1. SiGe [P3m1]: PBEsol elastic constant C33 173.6 GPa, elastic constant C44 51.07 GPa, νH 0.215, estimated Vickers hardness (empirical correlation) 8.631 GPa, longitudinal sound speed in the polycrystalline material 6.326 km/s, transverse sound velocity vt of the polycrystalline aggregate 3.812 km/s
2. MgCdSe₂ [P4̄m2]: PBEsol elastic constant C33 59.02 GPa, elastic constant C44 21.74 GPa, νH 0.363, longitudinal sound speed in the polycrystalline material 3.939 km/s, transverse sound velocity vt of the polycrystalline aggregate 1.826 km/s, Debye temperature from elastic constants 203.7 K
3. Be [P6₃/mmc]: r2SCAN elastic constant C33 394.2 GPa, elastic constant C44 173.2 GPa, ħω_p (directional average) 5.830 eV, intraband plasma energy for polarisation parallel to the basal plane 6.261 eV, ωp ∥ c 4.854 eV, product of resistivity and electron mean free path, averaged over directions 19.58 10⁻¹⁶ Ω m² [measured: C33 336.4 GPa (hcp, single crystal), C44 163 GPa (single crystal)]
4. TiMoC [I4̄m2]: r2SCAN elastic constant C33 261.9 GPa, elastic constant C44 93.40 GPa, ħω_p (directional average) 3.075 eV, intraband plasma energy for polarisation parallel to the basal plane 3.054 eV, ωp ∥ c 3.116 eV, product of resistivity and electron mean free path, averaged over directions 16.65 10⁻¹⁶ Ω m²
5. Ga₃Ni₂ [P3̄m1]: PBEsol elastic constant C33 307.5 GPa, elastic constant C44 70.95 GPa, νH 0.274, longitudinal sound speed in the polycrystalline material 5.529 km/s, transverse sound velocity vt of the polycrystalline aggregate 3.087 km/s, Debye temperature from elastic constants 429.8 K
6. RbO₃Cl [R3m], constrained to the RbO₃Br lattice: r2SCAN elastic constant C33 19.87 GPa, elastic constant C44 11.38 GPa, νH 0.249, longitudinal sound speed in the polycrystalline material 3.090 km/s, transverse sound velocity vt of the polycrystalline aggregate 1.787 km/s, Debye temperature from elastic constants 226.0 K
7. AlB2-type TaB2 [P6/mmm]: PBEsol elastic constant C33 482.3 GPa, elastic constant C44 227.7 GPa, νH 0.227, longitudinal sound speed in the polycrystalline material 6.973 km/s, transverse sound velocity vt of the polycrystalline aggregate 4.143 km/s, Debye temperature from elastic constants 656.0 K [measured: Debye temperature 452 K (calorimetric, low-temperature heat capacity)]
8. CdZnSSe [P3m1]: PBEsol elastic constant C33 112.9 GPa, elastic constant C44 17.88 GPa, νH 0.347, longitudinal sound speed in the polycrystalline material 4.238 km/s, transverse sound velocity vt of the polycrystalline aggregate 2.054 km/s, Debye temperature from elastic constants 239.6 K
9. PbFCl-type CaFCl: PBEsol elastic constant C33 68.52 GPa, elastic constant C44 34.15 GPa, νH 0.285, longitudinal sound speed in the polycrystalline material 5.602 km/s, transverse sound velocity vt of the polycrystalline aggregate 3.073 km/s, Debye temperature from elastic constants 399.5 K
10. BeSO₄ [I4̄]: PBEsol elastic constant C33 92.32 GPa, elastic constant C44 33.98 GPa, νH 0.111, longitudinal sound speed in the polycrystalline material 5.572 km/s, transverse sound velocity vt of the polycrystalline aggregate 3.687 km/s, Debye temperature from elastic constants 526.7 K
11. Ta₂WRu [P4/mmm]: r2SCAN elastic constant C33 459.2 GPa, elastic constant C44 93.81 GPa, ħω_p (directional average) 4.129 eV, intraband plasma energy for polarisation parallel to the basal plane 4.185 eV, ωp ∥ c 4.016 eV, product of resistivity and electron mean free path, averaged over directions 18.37 10⁻¹⁶ Ω m²